DFT results

At the r²SCAN+rVV10 level, PuHCl₆ (#15) shows a band center ε_3p − E_VBM of occupied Cl states of -1.57 eV.
According to DFT (r2SCAN), BaPdO₃ (#185) (remark: signs depend on the cell's orientation) has a piezoelectric matrix element e15 (stress-charge form) of -0.06 C/m2, a piezoelectric matrix element e31 (stress-charge form) of -0.28 C/m2 and a piezoelectric matrix element e33 (stress-charge form) of -0.63 C/m2.
According to DFT (r2SCAN), Mn₃Pt₁₂Zn (#123) has a calculated electronic band gap of 0.0 eV.
According to DFT (r2SCAN), NdPt4In (F-43m) has a density of states at the Fermi level with spin-orbit coupling of 0.49 per eV per atom.
At the DFT (r2SCAN) level, Ca₂AuZn₂P₃ (#194) shows a calculated electronic band gap E_g with SOC included of 0.00 eV.
According to DFT (r2SCAN), Ag₂Cr₃TaS₈ (#1) has an E_form of -0.9 eV/atom.
At the r²SCAN with HSE06 band edges level, Al incorporated on the Mg sublattice (Al_Mg) in YMgInS₄ (#74) (remark: further charges may be stable) shows a trap level E_t − E_v (+/0) of 1.70 eV and a trap depth E_c − E_t (+/0) of 0.02 eV.
At the BEEF-vdW level, Sc₈Se (#189) shows a mean density of states in a window of roughly ±0.4 eV centred on E_F of 1.210 states/eV per atom.
According to r²SCAN+rVV10, AgZn₃ScSe₅ (#31) has a volume of 22 Å^3/atom.
According to r²SCAN+U, Mn2VO3(PO4) (Cm) has a Mn-projected mean phonon frequency of 185 cm^-1, a V-projected mean phonon frequency of 403 cm^-1, a P-projected mean phonon frequency of 629 cm^-1 and an O-projected mean phonon frequency of 465 cm^-1.
According to DFT (r2SCAN), Zn₂Sn₂As₃N (#5) (temperature: 300 K) has a cutoff frequency for 50% of the phonon heat transport of 41 cm^-1 and a cutoff frequency for 90% of the phonon heat transport of 93 cm^-1.
According to DFT (r2SCAN), ScPuS3 (Pnma) has an electric field gradient (EFG) V_zz at scandium nuclei of 1.38 ×10²¹ V/m², a (V_xx − V_yy)/V_zz at the Sc site of 0.67, a modulus of the scandium nuclear quadrupole coupling e²Qq/h of 7.34 MHz and a highest-frequency Sc NQR line of 1.50 MHz.
According to r²SCAN+rVV10, PuAuBi₂ (#129) has a ħω_p (intraband, unscreened) of 3.19 eV, a minimum Drude plasma frequency over polarization directions of 1.52 eV, an energy of the lowest plasmon mode of 12.71 eV, a solar absorptance α_s (opaque) of 38 %, a visible light transmittance of a 10 nm film of 19 % and a width of the hyperbolic region of 0.00 eV.
According to DFT (r2SCAN), Ti₆CN (#163) has a rigidity modulus of 50 GPa and a Young's modulus of 136 GPa.
At the HISS level, Sr₂IrRhN₂ (#47) shows a volume of 18 Å^3/atom.
According to HSE06 with spin–orbit coupling, the Hg₀.₃₇₅Zn₀.₄₃₇₅Cd₀.₁₈₇₅S/ZnS₁₋ₓSeₓ (x = 0.9375) interface, (001) orientation, at the in-plane lattice constant of GaAs has a CBO (second layer relative to the first layer) of 0.955 eV, a VBO (first layer relative to the second layer) of -0.335 eV, a calculated band gap of the first layer of 1.720 eV and a calculated band gap of the second layer of 2.340 eV.
According to DFT (r2SCAN), Co₂Ni₃Cu (#123) has a resistivity–mean free path product along the worst axis of 8.78 ×10⁻¹⁶ Ω m² and a current spin polarization of 50 %.
At the r²SCAN+rVV10 level, NpO₂Cl (#11) shows a hole density-of-states effective mass of 16 m0, an effective density of states at the valence band edge at 300 K of 1.6e+21 cm⁻³ and a VB1–VB2 splitting in the spin channel of the VBM of 0.02 eV.
At the r²SCAN+rVV10 level, Tl₂MgSnSe₄ (#121) shows a bulk modulus divided by modulus of rigidity of 1.98, a longitudinal sound velocity of 2.83 km s⁻¹, a v_t of 1.55 km s⁻¹, a mean acoustic wave velocity of 1.73 km s⁻¹, a θ_Debye of 171 K and a minimum lattice thermal conductivity κ_min of 0.36 W/mK.
At the DFT (r2SCAN) level, CuSiAsO (R3m) shows a reciprocal of the direction-averaged inverse hole effective mass of 0.491 m0.
At the DFT (r2SCAN) level, MgTi₆S₁₂ (#12) shows a C44 of 51.4 GPa, a C55 of 32.8 GPa, a C66 of 23.4 GPa, a C15 of -8.2 GPa, a C25 of -5.9 GPa and a C35 of -31.2 GPa.
According to DFT (r2SCAN), Y₂FeIr₂ (#71) has a Fe-site μ_spin magnitude (incl. SOC) of 3.05 μ_B and an Ir-site μ_spin magnitude (incl. SOC) of 0.24 μ_B.
At the r²SCAN+U level, SrVMoO₆ (#1) shows a calculated minimum direct energy gap of 1.23 eV.
At the r²SCAN+U level, Mg₁₅CoO₁₆ (#123) shows an E_form of -2.9 eV/atom.